When LaCo5Zn7 (space group Imm2) is calculated with r²SCAN, the magnetic moment per formula unit is 7.20 μB.